Calculated properties

PtBr2I2 (space group P-1) was studied in HSE06+D3(BJ), where its computed max. energy gap near E_F equals 1.758 eV and its computed highest occupied to lowest unoccupied eigenvalue gap equals 1.758 eV.